Simulation summary

AlBNP (space group P-6m2)
functional: PBE+D3(BJ)
conventional cell volume (Z = 1): 56.28 Å³